According to DD-RSH-CAM, a vacancy on the S sublattice (VS) in Zn4SeS3 in R3m, #160 (3a (0, 0, 0.56)) (remark: further charges may be stable) has a (0/2+) defect level above the top of the valence band of 1.58 eV, a (0/2+) defect level below the bottom of the conduction band of 1.76 eV, a (-/0) defect level above the top of the valence band of 2.95 eV, a (-/0) defect level below the bottom of the conduction band of 0.39 eV, a (2-/-) defect level above the top of the valence band of 3.11 eV and a (2-/-) defect level below the bottom of the conduction band of 0.23 eV.